Computed values

MgZn4InAlO8 in No. 14 by r²SCAN, averaged at 300 K, over all directions => mean hole mass 2.31 mₑ